First-principles data

Compound	Symmetry	Case	Method	Result
Ti5Pd	Cmmm	uniaxially strained by +3% along [100]	DFT-r2SCAN	lowest ω_opt(Γ) (< 0 if imaginary) 51.29 cm-1
FeTe	Cmme	-	r²SCAN+rVV10	layer thickness d (between outermost atomic centres) 3.33 Å; single-layer strain on separation from the parent crystal 0.0 %; interlayer spacing in the crystal 6.22 Å; minimum interlayer atom–atom distance 3.99 Å
ordered Ta0.75Nb0.25Ga	Cm	-	PET-MAD-S 1.6 (machine-learned potential)	E_f -0.29 eV atom⁻¹
CuAlTe2	R3m	uniaxially strained by +4.5% along [1-100]	DFT-r2SCAN	lowest ω_opt(Γ) (< 0 if imaginary) 42.11 cm-1